vdW-DF-cx gives trigonal HfZrTiSe6 (space group P312, no. 149) a unit cell volume (Z = 1) of 209.5 Å³.
PBEsol gives trigonal Cs3F2Cl (space group P-3m1, no. 164) a unit cell volume of 183.1 Å³ and a number of atoms in the cell of 6.
r2SCAN gives rhombohedral CsZr6C4Bi3 (space group R-3m, no. 166) a unit cell volume (hexagonal axes) of 1876 Å³ and a number of formula units Z of 6.
PET-OMAD-S+D3(BJ) (machine-learned potential) gives rhombohedral B7P2As3Sb2 (space group R3m, no. 160) a unit cell volume (hexagonal axes, 42 atoms) of 580.9 Å³.
r²SCAN+U predicts that tetragonal MnTiWO6 (space group P42nm, no. 102) has a unit cell volume of 200.3 Å³ and a number of formula units Z of 2.
PBEsol predicts that cubic KAgF3 (space group Pm-3m, no. 221) has a unit cell volume (Z = 1) of 79.67 Å³.
PET-MAD-S 1.6 (machine-learned potential) gives cubic LaC6 (space group Pm-3m, no. 221) a unit cell volume of 64.21 Å³, a number of atoms in the cell of 7 and a volume per atom of 9.173 Å³.
r2SCAN predicts that ScCu2Zn5 (space group Immm) has a unit cell volume (16 atoms) of 233.4 Å³.
PBE predicts that hexagonal NaBaPdH3 (space group P63/mmc, no. 194) has a unit cell volume (12 atoms) of 196.9 Å³.
SCAN gives tetragonal Cs2Rb2Mg4Sb3As (space group I4mm, no. 107) a unit cell volume of 818.1 Å³ and a number of formula units Z of 2.
PBE gives cubic Fe3CoN (space group Pm-3m, no. 221) a unit cell volume of 53.45 Å³, a number of formula units Z of 1 and a volume per atom of 10.69 Å³.
r2SCAN gives orthorhombic CaCuGe2 (space group Cmcm, no. 63) a unit cell volume of 304.8 Å³ and a number of atoms in the cell of 16.
PBEsol gives rhombohedral Ru3Te2 (space group R32, no. 155) a unit cell volume (hexagonal axes) of 286.7 Å³, a number of atoms in the cell of 15 and a volume per atom of 19.12 Å³.
r²SCAN+D3(BJ) gives monoclinic HfTiSSe3 (space group C2/m, no. 12) a unit cell volume of 548.6 Å³ and a number of formula units Z of 4.
HSE06 gives orthorhombic MgGa2SiAs4 (space group Aem2, no. 39) a unit cell volume of 740.5 Å³ and a number of atoms in the cell of 32.
GFN1-xTB (tight binding) predicts that tetragonal Si3C (space group P-4m2, no. 115) has a unit cell volume of 64.15 Å³, a number of formula units Z of 1 and a volume per atom of 16.04 Å³.